Computed values

Q: What does Boltzmann equation in r²SCAN give for Ga3VO7 (space group No. 160)?
A: The fraction of the phonon thermal conductivity carried by interband tunneling at 300 K (r2SCAN BTE) is 11.28 %, the maximum-to-minimum directional phonon thermal conductivity ratio at 300 K from the r²SCAN functional is 1.1, the r2SCAN phonon thermal conductivity κ_ph in the direction of poorest heat conduction at 300 K is 3.92 W/(m K), the mean phonon Γ/ω (r2SCAN, 300 K) is 3.9 % and the mean κ_lat at T = 300 K obtained by solving the phonon Boltzmann equation with r2SCAN force constants is 4.14 W/(m K).

Q: What does vdW-DF-cx give for Zn at the Ni position (ZnNi) in Na2NiH4 (space group No. 139) (1 out of 9) (remark: doubtful: it includes the strain energy of another functional's geometry)?
A: The ΔE_sub is 0.50 eV.

Q: What does r²SCAN+rVV10 give for a-SiO2–Y2O3–CaO (67.1 mol% SiO2, 22 mol% Y2O3, 11 mol% CaO) (remark: a learned potential made the glass)?
A: The mass per unit volume is 3.55 g/cm^3.

Q: What does r²SCAN+rVV10 give for Nb5Sb2Te2 (space group No. 12)?
A: The mean atomic volume is 21.5 Å^3/atom.

Q: What does r²SCAN give for InGa2NAs2 (space group No. 44)?
A: The mean atomic volume is 20.0 Å^3/atom.

Q: What does r²SCAN with HSE06's shift give for amorphous Hf82Mg13La5 oxide (remark: a learned potential made the glass)?
A: The computed Tauc gap energy E_T is 5.634 eV and the n at 633 nm is 2.057.

Q: What does r²SCAN give for ordered SrIn2.5Ga1.5 (space group No. 115)?
A: The ħω_p is 3.58 eV, the square root of the mean-square Fermi velocity is 8.11 ×10⁵ m/s, the ρ_0 × λ is 33.7 ×10⁻¹⁶ Ω m², the lowest plasma frequency ω_p is 2.03 eV, the plasma frequency along the direction where it is highest is 4.14 eV and the resistivity × MFP along the best axis is 25.6 ×10⁻¹⁶ Ω m².

Task: estimate the r²SCAN result for Nd2W3O12 (neodymium(III) tungstate) (space group No. 60).
Answer: elastic shear modulus 13 GPa and elastic modulus 34 GPa